CdSb2 (I4122, tetragonal), temperature: 300, bands: hse06, carriers: holes, doping: 19
functional: strained cells' stresses (r²SCAN+rVV10)
AMSET input longitudinal modulus: 57 GPa

ordered AlSb0.5P0.5 (I-42d, tetragonal)
functional: strained cells' stresses (r²SCAN+rVV10)
AMSET input longitudinal modulus: 127 GPa